First-principles data

- intermetallic AgAu3Zn6 (space group P2_1/m): DFT (r2SCAN) energy above hull 24 meV/atom, cohesive energy 2.35 eV/atom, states at Fermi level 0.24 per eV per atom, unenhanced Sommerfeld coefficient 5.6 mJ/(mol K²), density 11.81 g/cm³, formation energy with spin-orbit coupling -0.166 eV/atom
- manganese cobalt boride MnCoB3 (space group Cmcm): DFT (r2SCAN) energy above hull 28 meV/atom, cohesive energy 5.60 eV/atom, states at Fermi level 0.30 per eV per atom, unenhanced Sommerfeld coefficient 3.50 mJ/(mol K²), density 6.31 g/cm³